| compound | space group | method | largest magnetic moment from the spin density integrated over an atomic sphere [μB] |
|---|---|---|---|
| YFeNiSi2 | I-4m2 | r2SCAN | 1.89 |